Calculated properties

crystal, symmetry, system, functional, result
HfGe, Cmcm, -, r2SCAN, hull distance 23 meV atom⁻¹; cohesive energy of the solid 5.79 eV atom⁻¹; density of states at the Fermi energy 0.30 per eV per atom; Sommerfeld constant without mass enhancement 1.42 mJ/(mol K²); calculated density 11.51 g/cm3; formation energy per atom including spin-orbit coupling -0.674 eV atom⁻¹
VO, P4/nmm, "(100) surface, 4.2 Å thick film", PBEsol+DMFT, Sommerfeld parameter γ 10.142 mJ/(mol K²)
Hf2VS2Se4, P-3m1, -1.6% uniaxial strain parallel to [0001], PBEsol+DMFT, Sommerfeld parameter γ 31.707 mJ/(mol K²)
HfPt3Al, C2/m, -, r2SCAN, hull distance 108 meV atom⁻¹; cohesive energy of the solid 6.47 eV atom⁻¹; density of states at the Fermi energy 0.30 per eV per atom; Sommerfeld constant without mass enhancement 3.60 mJ/(mol K²); calculated density 16.05 g/cm3; formation energy per atom including spin-orbit coupling -1.037 eV atom⁻¹
CuGaTeS, Cc, -, r2SCAN, S_vib(50 K) 18.0 J/(mol K); S_vib(100 K) 51.2 J/(mol K); S_vib(200 K) 103.6 J/(mol K); S_vib(298 K) 139.6 J/(mol K); S_vib(600 K) 206.8 J/(mol K); S_vib(1000 K) 257.2 J/(mol K)
Nb12PtIn3, Pmmm, -, r2SCAN, hull distance 22 meV atom⁻¹; cohesive energy of the solid 5.79 eV atom⁻¹; density of states at the Fermi energy 1.14 per eV per atom; Sommerfeld constant without mass enhancement 43.2 mJ/(mol K²); calculated density 9.38 g/cm3; formation energy per atom including spin-orbit coupling -0.166 eV atom⁻¹
MnSc2TeO8, Cmmm, -, r2SCAN+U, CV at 50 K 17 J/(mol K); CV at 100 K 70 J/(mol K); CV at 200 K 163 J/(mol K); CV at 298 K 217 J/(mol K); CV at 600 K 274 J/(mol K); CV at 1000 K 289 J/(mol K)
Nb2Ge, Fddd, -, "a learned potential, harmonic, at constant volume, without any electrons' part, on a structure that the potential relaxed and DFT didn't", harmonic vibrational heat capacity at T = 298 K using a machine-learning force field (MLFF) 69.6 J/(mol K)
RuPt, P4/mmm, -, PBEsol+DMFT, Sommerfeld parameter γ 7.428 mJ/(mol K²)
CaPd5Ga2, Immm, -, r2SCAN, hull distance 50 meV atom⁻¹; cohesive energy of the solid 4.20 eV atom⁻¹; density of states at the Fermi energy 0.27 per eV per atom; Sommerfeld constant without mass enhancement 5.04 mJ/(mol K²); calculated density 8.55 g/cm3
ordered RhIn0.25Al0.75, P4/mmm, -, PBEsol+DMFT, Sommerfeld parameter γ 1.768 mJ/(mol K²)
NiMnSe4, P2/m, -, r2SCAN+rVV10, hull distance 42 meV atom⁻¹; cohesive energy of the solid 3.67 eV atom⁻¹; density of states at the Fermi energy 0.33 per eV per atom; Sommerfeld constant without mass enhancement 4.68 mJ/(mol K²); calculated density 5.85 g/cm3
Cs2TcP2, Ibam, -, r2SCAN+rVV10, hull distance 0.0 meV atom⁻¹; cohesive energy of the solid 3.63 eV atom⁻¹; density of states at the Fermi energy 0.59 per eV per atom; Sommerfeld constant without mass enhancement 6.95 mJ/(mol K²); calculated density 4.37 g/cm3
Ta2Fe, P-3m1, at 2.5 GPa, PBEsol+DMFT, Sommerfeld parameter γ 6.099 mJ/(mol K²)
La2Ni2Zn, Immm, -, "r2SCAN+rVV10, harmonic, at constant volume", lattice specific heat at 298 K in the harmonic approximation (r2SCAN) 121.5 J/(mol K)
PdAgZnIn, F-43m, -, r2SCAN, hull distance 84 meV atom⁻¹; cohesive energy of the solid 2.98 eV atom⁻¹; density of states at the Fermi energy 0.27 per eV per atom; Sommerfeld constant without mass enhancement 2.52 mJ/(mol K²); calculated density 9.87 g/cm3